DFT results

We ran r2SCAN meta-GGA on cubic Ca3NiSr (space group Pm-3m, no. 221) and found that its atomic volume is 36.2 Å3/atom.